DFT results

At the r2SCAN, quasi-harmonic to first order, at constant pressure, with the electrons' part, if any level, Cu3Ga [P63/mmc] shows a r2SCAN-calculated heat capacity Cp at 300 K of 99.2 J/(mol K). At the r2SCAN+U level, Y2Fe2O7 [Fd-3m] shows a ΔE_hull of 33 meV/atom, a density of states at the Fermi energy of 0.17 per eV per atom, a bare Sommerfeld coefficient of 4.4 mJ/(mol K²) and a mass per unit volume of 5.30 g/cm^3. At the r2SCAN level, AgZn4 [Immm, No. 71] shows a ΔE_hull of 39 meV/atom, a cohesive energy of the solid of 1.75 eV per atom, a density of states at the Fermi energy of 0.25 per eV per atom, a bare Sommerfeld coefficient of 2.90 mJ/(mol K²) and a mass per unit volume of 8.28 g/cm^3. At the r2SCAN level, Mg8Zn2In [C2/m, No. 12] shows a ΔE_hull of 68 meV/atom, a cohesive energy of the solid of 1.75 eV per atom, a density of states at the Fermi energy of 0.40 per eV per atom, a bare Sommerfeld coefficient of 10.3 mJ/(mol K²) and a mass per unit volume of 3.08 g/cm^3. According to r2SCAN, BaCu5Au7 [Imm2] has a ΔE_hull of 65 meV/atom, a cohesive energy of the solid of 3.68 eV per atom, a density of states at the Fermi energy of 0.22 per eV per atom, a bare Sommerfeld coefficient of 6.8 mJ/(mol K²), a mass per unit volume of 13.79 g/cm^3 and a ΔHf (incl. SOC) of -0.183 eV per atom. According to r2SCAN+rVV10, Cs3Ag2SrBr9 [P-3m1, No. 164] has a ΔE_hull of 56 meV/atom, a cohesive energy of the solid of 3.04 eV per atom, a density of states at the Fermi energy of 0.30 per eV per atom, a bare Sommerfeld coefficient of 10.5 mJ/(mol K²) and a mass per unit volume of 4.61 g/cm^3. At the PBEsol+DMFT level, NiAu2 [C2/m, No. 12] shows an electronic specific-heat coefficient γ of 9.294 mJ/(mol K²). According to r2SCAN, SrIr2GaGe [P4/nmm] has a ΔE_hull of 8 meV/atom, a cohesive energy of the solid of 5.24 eV per atom, a density of states at the Fermi energy of 0.35 per eV per atom, a bare Sommerfeld coefficient of 4.15 mJ/(mol K²), a mass per unit volume of 10.88 g/cm^3 and a ΔHf (incl. SOC) of -0.667 eV per atom. At the PBEsol level, Sc3Y2N5 [Immm, No. 71] shows a min. optical phonon freq. at Γ (imag. as negative) of 141.5 1/cm, an average linear CTE at 300 K of 8.916 ppm/°C, an average Grüneisen parameter at 300 K of 1.938, a heat capacity at 300 K under constant pressure of 201.8 J/(mol K) and a S_298.15 of 183.4 J/(mol K). At the r2SCAN level, CuIn2S4 [I-4] shows a phonon contribution to the entropy (T = 50 K) of 37.1 J/(mol K), a phonon contribution to the entropy (T = 100 K) of 90.3 J/(mol K), a phonon contribution to the entropy (T = 200 K) of 177.1 J/(mol K), a phonon contribution to the entropy (T = 298 K) of 238.7 J/(mol K), a phonon contribution to the entropy (T = 600 K) of 354.9 J/(mol K) and a phonon contribution to the entropy (T = 1000 K) of 443.1 J/(mol K). At the r2SCAN level, TaRuIrZn [F-43m, No. 216] shows a ΔE_hull of 0.0 meV/atom, a cohesive energy of the solid of 6.30 eV per atom, a density of states at the Fermi energy of 0.06 per eV per atom, a bare Sommerfeld coefficient of 0.60 mJ/(mol K²), a mass per unit volume of 15.32 g/cm^3 and a ΔHf (incl. SOC) of -0.593 eV per atom. At the r2SCAN+rVV10 level, amorphous silicon aluminum titanium boron oxide (Al/(Si+Al+Ti+B) = 0.31, Ti/(Si+Al+Ti+B) = 0.19, B/(Si+Al+Ti+B) = 0.1) (remark: a learned potential made the glass) shows a vibrational entropy S_vib at 300 K of 1.74 k_B per atom and a zero-point energy (ZPE) of 97.2 meV/atom. According to r2SCAN, Cu6Sn5 with Zn on 5 of 12 Cu sites and Sb on 1 of 10 Sn sites (remark: it fails the test of stability) has a relative formation volume of -2.79 %, a formation energy (E_form) of 0.00588 eV/atom and a ΔE vs. competing phases of 0.074 eV/atom. At the r2SCAN level, dicalcium ruthenate (Ca2RuO4) [Cmce, No. 64] shows a ΔE_hull of 29 meV/atom, a cohesive energy of the solid of 5.49 eV per atom, a density of states at the Fermi energy of 0.18 per eV per atom, a bare Sommerfeld coefficient of 2.94 mJ/(mol K²) and a mass per unit volume of 4.68 g/cm^3. According to r2SCAN, Dy8Rh5C12 [C2/m, No. 12] has a ΔE_hull of 0.0 meV/atom, a density of states at the Fermi energy of 0.20 per eV per atom, a bare Sommerfeld coefficient of 12.0 mJ/(mol K²) and a mass per unit volume of 8.98 g/cm^3. According to r2SCAN, NiCu6Au [P4/mmm, No. 123] has a ΔE_hull of 13 meV/atom, a cohesive energy of the solid of 3.94 eV per atom, a density of states at the Fermi energy of 0.27 per eV per atom, a bare Sommerfeld coefficient of 5.04 mJ/(mol K²), a mass per unit volume of 10.95 g/cm^3 and a ΔHf (incl. SOC) of -0.015 eV per atom. At the self-consistent phonons (a learned potential corrected by r2SCAN+rVV10, on DFT's structure as the potential relaxed it when warm) level, Ba2SrThTe7 [Imm2, No. 44] (temperature: 300) shows a vibrational contribution to the free energy at 300 K by SCPH with an interatomic potential corrected to the r2SCAN level of -75.3 meV/atom, a vibrational entropy at 300 K from SCPH with an r2SCAN-corrected machine-learning potential of 544 J/(mol K), an onset temperature of phonon stability (SCPH, ML potential corrected to r²SCAN) of 0.0 K and a degree of anharmonicity σ at 300 K from SCPH with a machine-learned potential corrected to r2SCAN, neglecting zero-point vibrations of 0.26. According to r2SCAN, Ni5Al3 in which Cu and Sb respectively replace 5 of 15 Ni and 1 of 9 Al atoms (remark: it fails the test of stability) has a relative formation volume of -10.5 %, a formation energy (E_form) of -0.411 eV/atom and a ΔE vs. competing phases of 0.069 eV/atom. At the r2SCAN level, Nb12NiAl3 [Pmmm, No. 47] shows a ΔE_hull of 41 meV/atom, a cohesive energy of the solid of 5.98 eV per atom, a density of states at the Fermi energy of 1.21 per eV per atom, a bare Sommerfeld coefficient of 45.6 mJ/(mol K²) and a mass per unit volume of 7.60 g/cm^3. At the r2SCAN level, La4Pt2In5 [P2/m] shows a ΔE_hull of 84 meV/atom, a cohesive energy of the solid of 4.38 eV per atom, a density of states at the Fermi energy of 0.70 per eV per atom, a bare Sommerfeld coefficient of 18.0 mJ/(mol K²), a mass per unit volume of 8.30 g/cm^3 and a ΔHf (incl. SOC) of -0.822 eV per atom. At the r2SCAN level, TiAs2 [I4/mcm] shows a ΔE_hull of 51 meV/atom, a cohesive energy of the solid of 4.13 eV per atom, a density of states at the Fermi energy of 0.21 per eV per atom, a bare Sommerfeld coefficient of 1.53 mJ/(mol K²) and a mass per unit volume of 6.29 g/cm^3. At the r2SCAN+rVV10 level, a-Ge–Sb–Te–Se (17 at.% Ge, 27 at.% Sb, 50 at.% Te and 6 at.% Se) (remark: a learned potential made the glass) shows a vibrational entropy S_vib at 300 K of 5.81 k_B per atom and a zero-point energy (ZPE) of 18.9 meV/atom. According to r2SCAN, Ba2NiOsO6 [Fm-3m] has a ΔE_hull of 0.0 meV/atom, a cohesive energy of the solid of 5.45 eV per atom, a density of states at the Fermi energy of 0.62 per eV per atom, a bare Sommerfeld coefficient of 14.6 mJ/(mol K²), a mass per unit volume of 7.93 g/cm^3 and a ΔHf (incl. SOC) of -2.068 eV per atom. At the r2SCAN level, WPd12Sn3 [P4/mmm, No. 123] shows a ΔE_hull of 43 meV/atom, a cohesive energy of the solid of 4.54 eV per atom, a density of states at the Fermi energy of 0.33 per eV per atom, a bare Sommerfeld coefficient of 12.5 mJ/(mol K²), a mass per unit volume of 11.98 g/cm^3 and a ΔHf (incl. SOC) of -0.349 eV per atom. At the r2SCAN+rVV10 level, a-Sn-In-O (cation ratio Sn:In = 65:35) (remark: a learned potential made the glass) shows a vibrational entropy S_vib at 300 K of 2.47 k_B per atom and a zero-point energy (ZPE) of 66.2 meV/atom. At the PET-OMAD-S (machine-learned potential) level, tantalum arsenide (TaAs) [I4_1md, No. 109] shows a min. optical phonon freq. at Γ (imag. as negative) of 120.9 1/cm, an average linear CTE at 300 K of 6.726 ppm/°C, an average Grüneisen parameter at 300 K of 1.581, a heat capacity at 300 K under constant pressure of 46.86 J/(mol K) and a S_298.15 of 61.62 J/(mol K). At the r2SCAN level, BaMg2Sn4 [Immm] shows a ΔE_hull of 91 meV/atom, a cohesive energy of the solid of 2.97 eV per atom, a density of states at the Fermi energy of 0.26 per eV per atom, a bare Sommerfeld coefficient of 4.27 mJ/(mol K²), a mass per unit volume of 5.21 g/cm^3 and a ΔHf (incl. SOC) of -0.325 eV per atom. At the PBEsol level, MgF2 [Pa-3] shows a min. optical phonon freq. at Γ (imag. as negative) of 118.2 1/cm, an average linear CTE at 300 K of 12.77 ppm/°C, an average Grüneisen parameter at 300 K of 1.272, a heat capacity at 300 K under constant pressure of 62.13 J/(mol K) and a S_298.15 of 57.09 J/(mol K). When MgF2 (phase not stated) is measured, the linear thermal expansion coefficient is 11 10⁻⁶/K (313 K, mean linear, averaged over directions). When MgF2 (rutile, P42/mnm) is measured, the Grüneisen parameter is 1.207 (298 K, using Hill average bulk modulus, pulse ultrasonic) and the standard entropy is 57.2 J/(mol K) (298 K). When MgF2 (sellaite, P42/mnm) is measured, the heat capacity is 61.59 J/(mol K) (298 K). According to r2SCAN, CaPdSn [Pnma] has a ΔE_hull of 0.0 meV/atom, a cohesive energy of the solid of 3.99 eV per atom, a density of states at the Fermi energy of 0.37 per eV per atom, a bare Sommerfeld coefficient of 2.64 mJ/(mol K²), a mass per unit volume of 6.48 g/cm^3 and a ΔHf (incl. SOC) of -0.841 eV per atom. At the PBEsol+DMFT level, Ru3Ir4Co [Amm2] shows an electronic specific-heat coefficient γ of 27.536 mJ/(mol K²). At the PBEsol+DMFT level, LaRh2PtB [P4/mmm, No. 123] shows an electronic specific-heat coefficient γ of 0.990 mJ/(mol K²). According to r2SCAN, Sc4Pd5Pt4 [I4/m, No. 87] has a ΔE_hull of 82 meV/atom, a cohesive energy of the solid of 5.53 eV per atom, a density of states at the Fermi energy of 0.41 per eV per atom, a bare Sommerfeld coefficient of 12.6 mJ/(mol K²), a mass per unit volume of 11.72 g/cm^3 and a ΔHf (incl. SOC) of -0.945 eV per atom.